Simulation summary

* Li2Sn(OH)6·2H2O (P21/c), evaluated at temperature T = 300 K: r²SCAN+rVV10 median lifetime (heat carriers along the worst direction) 8.0 ps